Computed values

r2SCAN+rVV10 gives a cubic CdSe (110)/rhombohedral KErTe2 (10-14) stack a work of separation of 0.572 J/m², a shortest interatomic distance across the interface of 2.88 Å and an interface dipole of 0.790 eV.

r2SCAN+rVV10 gives the (110) surface plane of Th2FeNiSb2 [I-42d] a surface ionization energy (IE) calculated with a semilocal XC functional of 3.63 eV and a surface electron affinity (semilocal DFT) of 3.03 eV.